First-principles data

Sr3Sn2MoO9 (C2/m)
functional: r2SCAN+U
distance to the next valence band of its spin: 0.00 eV

monoclinic Cu3Fe2Se6O18 (P21/c)
functional: r2SCAN+U
distance to the next valence band of its spin: 0.00 eV

Li3ZrV2Se6 (C2/m)
functional: DFT-r2SCAN
distance to the next valence band of its spin: 0.02 eV

monoclinic NpAc2Tl3S6 (C2/m)
functional: r2SCAN+rVV10
distance to the next valence band of its spin: 0.00 eV

tetragonal LaCmO2Cl2 (P4mm)
functional: DFT-r2SCAN
distance to the next valence band of its spin: 0.01 eV

triclinic W2AlMnO8 (P-1)
functional: r2SCAN+U
distance to the next valence band of its spin: 0.03 eV

monoclinic manganese fluorosilicate (P21/c)
functional: r2SCAN+U
distance to the next valence band of its spin: 0.00 eV

triclinic ZnCd2AgF8 (P-1)
functional: DFT-r2SCAN
distance to the next valence band of its spin: 0.07 eV

orthorhombic CoLuH3 (Cmcm)
functional: DFT-r2SCAN
distance to the next valence band of its spin: 0.18 eV

tetragonal NiNa2KO2 (I4/mmm)
functional: DFT-r2SCAN
distance to the next valence band of its spin: 0.49 eV

cubic GaCu6O8Br (Fm-3m)
functional: DFT-r2SCAN
distance to the next valence band of its spin: 0.03 eV